DFT results

pyrochlore dysprosium pyrogermanate was studied in HSE06 (remark: without spin-orbit coupling), where its hole Fermi surface complexity factor (HSE06) equals 8.6, its HSE06 hole effective mass along the lightest direction equals 2.33 m_e, its largest eigenvalue of the HSE06 hole effective mass tensor equals 2.33 m_e, its HSE06 minimum direct VB1–VB2 splitting near the VBM equals 0.00 eV, its assured hole Fermi surface complexity factor (HSE06) equals 8.6 and its assured valence-band density of states effective mass at the HSE06 level equals 9.82 m_e.